Simulation summary

[r2SCAN] Gd3NiAlS7 (P63): maximum spin moment within an atomic sphere = 6.98 μ_B, energy difference E_non-AM − EAM between the most stable non-altermagnetic and altermagnetic orders = -0.9 meV per magnetic atom
[r²SCAN+rVV10] platinum(II) sulfate (#72): E_coh with spin-orbit coupling = 4.33 eV atom⁻¹
[r²SCAN+rVV10 shifted to the HSE06 gap] Na3Bi2NpTe6 (#12): index of refraction at 589 nm for light polarized perpendicular to the ab-plane = 3.27, index of refraction along b at a wavelength of 589 nm = 3.65, refractive index along the a axis at 589 nm = 3.65
[r²SCAN with HSE06's shift] a-ZnO-GeO2 (molar ratio 74:26) (remark: a learned potential made the glass): n at 633 nm = 1.930
[r²SCAN+rVV10] MgZnTe2 (#26): second-order elastic constant C44 = 14.9 GPa, second-order elastic constant C55 = 13.7 GPa, second-order elastic constant C66 = 15.1 GPa
[r2SCAN] CrPt9Sb2 (P4/mmm): Cr–Pt nearest-neighbor distance = 2.78 Å, dNN(Pt–Pt) = 2.78 Å, Pt–Sb nearest-neighbor distance = 2.78 Å
[r²SCAN+U] CaLaNiFeO6 (#7), 600 K: 50% thermal conductivity accumulation frequency at 100 nm grain size = 68 cm⁻¹, 90% thermal conductivity accumulation frequency at 100 nm grain size = 429 cm⁻¹
[r2SCAN] CoIr6Zn (C2/m): magnitude of the spin contribution to the cobalt magnetic moment in the presence of SOC = 1.98 μ_B
[r²SCAN+rVV10 with HSE06 band edges] film of ZnGeAs2 (110) (I-42d) on InGaSb2 (100) (P-4m2) [zincblende (110)]: valence band offset ΔEv (positive if lower in the substrate) = -0.18 eV, conduction band offset ΔEc (positive if lower in the substrate) = 0.73 eV
[r2SCAN] V4Mo3Tc (R-3m), (0001) surface: specific surface energy = 3.2 J/m2
[r²SCAN+U and HSE06] monoclinic iron phosphate: highest polar LO phonon frequency = 1241 cm⁻¹
[PBEsol] Al3PAs2 (#44) (remark: doubtful): electron effective mass = 0.31 m_0
[r2SCAN] AgAu2Zn3 (#65): volume-normalised absorption cross-section of a small spherical particle in water over 400–700 nm = 18 μm²/μm³, volume-normalised absorption cross-section of a small spherical particle in water over 700–1350 nm = 1.3 μm²/μm³
[r2SCAN] CaRh6Ge3Sb (#187): bandgap calculated with spin–orbit coupling (SOC) = 0.00 eV
[r²SCAN+U] spinel CoFe2O4 (Fd-3m): Co 3d electron count per atom (filled states) = 7.2, Co 3d-band center vs. VBM (occupied states) = -3.08 eV, Fe 3d electron count per atom (filled states) = 5.7, Fe 3d-band center vs. VBM (occupied states) = -6.50 eV, O 2p electron count per atom (filled states) = 5.2, O 2p-band center vs. VBM (occupied states) = -3.86 eV
[PBEsol] IrCu3Al3 (R3m): DOS near EF (about ±0.2 eV) = 0.384 states/eV per atom